We ran r²SCAN on ScZrRhZn (P4mm) and found that its elastic constant (C11) is 143 GPa, its elastic constant (C12) is 115 GPa, its elastic constant (C13) is 101 GPa, its elastic constant (C33) is 154 GPa, its elastic constant (C44) is 54.4 GPa and its elastic constant (C66) is 73.8 GPa.

When La2N2Te (C2/c) is calculated with r²SCAN, the elastic constant (C11) is 137 GPa, the elastic constant (C12) is 53.3 GPa, the elastic constant (C13) is 54.9 GPa, the elastic constant (C22) is 94.3 GPa, the elastic constant (C23) is 40.9 GPa and the elastic constant (C33) is 135 GPa.

When triclinic Mg2Co3O8 (P-1, #2) is calculated with r2SCAN+U, the elastic constant (C24) is -1.9 GPa, the elastic constant (C25) is -6.9 GPa, the elastic constant (C26) is 1.9 GPa, the elastic constant (C34) is -5.7 GPa, the elastic constant (C35) is 7.6 GPa and the elastic constant (C36) is -2.8 GPa.

When monoclinic La3Ni2Ga3 (C2/m, #12) is calculated with r²SCAN, the elastic constant (C44) is 32.8 GPa, the elastic constant (C55) is 12.7 GPa, the elastic constant (C66) is 46.5 GPa, the elastic constant (C15) is 8.5 GPa, the elastic constant (C25) is -0.1 GPa and the elastic constant (C35) is -6.5 GPa.

We ran r²SCAN on monoclinic Y3In5S12 (P2_1/m, #11) and found that its elastic constant (C44) is 12.9 GPa, its elastic constant (C55) is 30.4 GPa, its elastic constant (C66) is 30.6 GPa, its elastic constant (C15) is -9.0 GPa, its elastic constant (C25) is -6.0 GPa and its elastic constant (C35) is -10.1 GPa.

We ran r2SCAN+rVV10 on monoclinic chromic anhydride (C2/c, #15) and found that its elastic constant (C46) is -3.7 GPa.

We ran r²SCAN on tetragonal U2RuGa8 (P4/mmm, #123) and found that its elastic constant (C11) is 193 GPa, its elastic constant (C12) is 43.7 GPa, its elastic constant (C13) is 63.3 GPa, its elastic constant (C33) is 178 GPa, its elastic constant (C44) is 73.9 GPa and its elastic constant (C66) is 59.7 GPa.

We ran r2SCAN+rVV10 on monoclinic C12H14CoF2N2O8 (C2/m, #12) and found that its elastic constant (C46) is 1.3 GPa.

We ran r2SCAN+rVV10 on triclinic C13H9BrN2 (P-1, #2) and found that its elastic constant (C11) is 19.3 GPa, its elastic constant (C12) is -0.5 GPa, its elastic constant (C13) is 3.7 GPa, its elastic constant (C22) is 69.1 GPa, its elastic constant (C23) is 5.6 GPa and its elastic constant (C33) is 26.4 GPa.

When monoclinic lithium metaperiodate (P2_1/c, #14) is calculated with r²SCAN, the elastic constant (C11) is 48.6 GPa, the elastic constant (C12) is 16.1 GPa, the elastic constant (C13) is 21.4 GPa, the elastic constant (C22) is 56.7 GPa, the elastic constant (C23) is 18.1 GPa and the elastic constant (C33) is 50.8 GPa.

When SrBiO2(NO3) (Cm) is calculated with r²SCAN, the elastic constant (C11) is 116 GPa, the elastic constant (C12) is 26.4 GPa, the elastic constant (C13) is 23.0 GPa, the elastic constant (C22) is 62.2 GPa, the elastic constant (C23) is 33.5 GPa and the elastic constant (C33) is 99.6 GPa.

When CoPSe (P21/c) is calculated with r²SCAN, the elastic constant (C44) is 102 GPa, the elastic constant (C55) is 83.5 GPa, the elastic constant (C66) is 113 GPa, the elastic constant (C15) is 12.5 GPa, the elastic constant (C25) is -5.6 GPa and the elastic constant (C35) is -14.8 GPa.

When orthorhombic Zr2TiIr2In3 (Amm2, #38) is calculated with r²SCAN, the elastic constant (C11) is 182 GPa, the elastic constant (C12) is 101 GPa, the elastic constant (C13) is 97.5 GPa, the elastic constant (C22) is 222 GPa, the elastic constant (C23) is 110 GPa and the elastic constant (C33) is 238 GPa.

We ran r²SCAN on tetragonal La4Cu (I4/m, #87) and found that its elastic constant (C16) is 4.6 GPa.

When trigonal NiIr2 (P-3m1, #164) is calculated with r²SCAN, the elastic constant (C11) is 610 GPa, the elastic constant (C12) is 206 GPa, the elastic constant (C13) is 159 GPa, the elastic constant (C33) is 548 GPa, the elastic constant (C44) is 156 GPa and the elastic constant (C14) is -39.8 GPa.

When Gd3NbO7 (P-1) is calculated with r²SCAN, the elastic constant (C44) is 76.2 GPa, the elastic constant (C55) is 90.9 GPa, the elastic constant (C66) is 83.8 GPa, the elastic constant (C14) is 5.4 GPa, the elastic constant (C15) is -4.0 GPa and the elastic constant (C16) is 3.1 GPa.